Calculated properties

According to PBEsol+DMFT, tetragonal BaSr₃Ni₄Si₄ (I4mm) has an electronic heat capacity coefficient γ of 16.90 mJ/(mol K²). At the PBEsol+DMFT level, AlWTiHf2N5 (Imm2) (-2% uniaxial strain along [010]) shows an electronic heat capacity coefficient γ of 8.10 mJ/(mol K²). At the PBEsol+DMFT level, orthorhombic MgRuAl (Pmmm) shows an electronic heat capacity coefficient γ of 8.235 mJ/(mol K²). At the PBEsol+DMFT level, TiNi8 (I4/mmm) shows an electronic heat capacity coefficient γ of 65.367 mJ/(mol K²).